- Zn(N3)2 (zinc azide) (C2, No. 5): DFT-HSE06 unit cell volume (Z = 4) 421.4 Å³
- Ga3Te2Se (Cm, No. 8): PBE+D3(BJ) unit cell volume (24 atoms) 673.0 Å³
- SrLaAgSSe2 (Cmcm, No. 63): r²SCAN+D3(BJ)-ATM unit cell volume (24 atoms) 625.7 Å³
- BaV13O18 (R-3, No. 148): DFT-HSE06 unit cell volume (hexagonal axes) 1020 Å³, number of formula units Z 3
- Cr5Ge3 (I4/mcm, No. 140): PET-OMat (a learned potential that was trained on PBE), at its own relaxed structure and not DFT's unit cell volume (32 atoms) 422.4 Å³
- LaYAl2O6 (P-3m1, No. 164): revTPSS unit cell volume (Z = 1) 127.2 Å³
- ordered Hg0.5Zn0.5S0.5Se0.5 (P3m1, No. 156): PET-OMat-S (machine-learned potential) unit cell volume (4 atoms) 100.9 Å³
- Hf3Nb3C4 (P3m1, No. 156): DFT-PBEsol unit cell volume 139.3 Å³, number of formula units Z 1
- LaPt2In7 (I4/mmm, No. 139): DFT-r2SCAN unit cell volume (Z = 2) 474.8 Å³, volume per atom 23.74 Å³
- AgI3O8 (I-4, No. 82): DFT-r2SCAN unit cell volume 1570 Å³, number of formula units Z 8, volume per atom 16.35 Å³
- TiNiSb2 (P-3m1, No. 164): DFT-PBEsol unit cell volume 75.08 Å³, number of atoms in the cell 4, volume per atom 18.77 Å³
- MgZr3N (Pmmm, No. 47): DFT-r2SCAN unit cell volume 95.66 Å³, number of atoms in the cell 5
- Zr3Cu (P4/mmm, No. 123): optB86b-vdW unit cell volume 79.53 Å³, number of atoms in the cell 4
- Zn3As2 (zinc arsenide) (P42/nmc, No. 137): optB86b-vdW unit cell volume (40 atoms) 821.6 Å³
- AuAlSSe (Pmm2, No. 25): PET-OMat-S+D3(BJ) (machine-learned potential) unit cell volume (Z = 1) 82.74 Å³, volume per atom 20.69 Å³
- Al2SbBi (I-42d): r²SCAN+rVV10 unit cell volume (Z = 4) 487.5 Å³, volume per atom 30.47 Å³
- D022 VAl3 (I4/mmm): DFT-r2SCAN unit cell volume 115.5 Å³, number of formula units Z 2
- Ba6Mn5O16 (Cmce, No. 64): r²SCAN+U unit cell volume 1511 Å³, number of atoms in the cell 108
- Bi2VAsO8 (I-4, No. 82): DFT-PBE unit cell volume (24 atoms) 315.6 Å³
- KPb5LuO12 (C2/m, No. 12): r²SCAN+rVV10 unit cell volume (Z = 4) 1224 Å³, volume per atom 16.10 Å³
- Cu2CdSiSe3Te (Cm): MS2 unit cell volume (16 atoms) 373.4 Å³, volume per atom 23.33 Å³
- TaVB4 (P6/mmm, No. 191): DFT-r2SCAN unit cell volume (Z = 1) 50.84 Å³
- Nb6CuAs2 (P-62m, No. 189): AM05 unit cell volume 146.8 Å³, number of atoms in the cell 9
- BiP (bismuth phosphide) (R3m, No. 160): r²SCAN+rVV10 unit cell volume (hexagonal axes, Z = 3) 153.1 Å³
- FePb (P6/mmm): MACE-MPA-0 (machine-learned potential) unit cell volume 121.8 Å³, number of formula units Z 3
- K2MgSc2S5 (R3m, No. 160): r²SCAN+rVV10 unit cell volume (hexagonal axes) 1338 Å³, number of formula units Z 6
- CdHg3S3Se (R3m, No. 160): SOGGA unit cell volume (hexagonal axes) 620.5 Å³, number of formula units Z 3
- RbSeO2F (P31, No. 144): DFT-r2SCAN unit cell volume (Z = 3) 271.5 Å³
- Cr6GaGe (Pm-3): DFT-r2SCAN unit cell volume 93.65 Å³, number of formula units Z 1
- HfSn3Se8 (P-3m1, No. 164): SevenNet-l3i5+D3(BJ) (machine-learned potential) unit cell volume (12 atoms) 309.8 Å³
- YZrSn (P4/nmm, No. 129): r²SCAN+rVV10 unit cell volume 156.1 Å³, number of atoms in the cell 6
- W2Si (I4/mcm, No. 140): DFT-r2SCAN unit cell volume 173.3 Å³, number of atoms in the cell 12, volume per atom 14.44 Å³